First-principles data

At the HSE level, tetragonal Ca2La4Sn2AsN (#139) shows an electronic density of states near the Fermi level (within about 0.2 eV) of 0.463 states/eV per atom.
At the LDA level, tetragonal Nb5Te4 (#87) (+3% uniaxial strain parallel to [001]) (remark: doubtful: the average over energy may be far from the value at the Fermi level itself, and can even change the other way) shows an electronic density of states near the Fermi level (within about 0.2 eV) of 0.671 states/eV per atom.
According to GGA-PBEsol, CaGeO2S (P4mm) has an electronic density of states near the Fermi level (within about 0.2 eV) of 0.129 states/eV per atom.
According to MGGAC, monoclinic MgZr2 (#12) has an electronic density of states near the Fermi level (within about 0.2 eV) of 0.417 states/eV per atom and a mean carrier speed at the Fermi energy of 5.082 10⁵ m/s.
According to HSE, Ni2CuSn (I4/mmm) (+2% biaxial strain in the (001) plane, other dimensions held) (remark: doubtful: it relaxed to a cell whose proportions differ from the given one's by over 8%) has an electronic density of states near the Fermi level (within about 0.2 eV) of 0.409 states/eV per atom, a mean carrier speed at the Fermi energy of 8.191 10⁵ m/s, an elastic strain energy of 9.859 meV/atom and an avg. in-plane stress (+ = tension) of 5.687 GPa.
At the r²SCAN level, the orthorhombic Ti6O(010) surface (#65) (8.1 Å slab) shows an electronic density of states near the Fermi level (within about 0.2 eV) of 1.194 states/eV per atom.
At the LDA level, a film, in (10-10) orientation, of Cu5Al (~8 Å slab cut parallel to the {11-20} planes of the hexagonal parent structure) shows an electronic density of states near the Fermi level (within about 0.2 eV) of 0.333 states/eV per atom.
At the LDA level, Pd5NiGe4 (Pm) (-0.75% uniaxial strain along [100]) shows an electronic density of states near the Fermi level (within about 0.2 eV) of 0.202 states/eV per atom.